DFT results

Compound	Symmetry	Method	Result
ScTi2Co3	P4/mmm	r2SCAN	unit cell volume (Z = 1) 84.35 Å³
Ba₂PdCuZn₆ intermetallic	Fm3̄m, No. 225	r2SCAN	unit cell volume (40 atoms) 901.6 Å³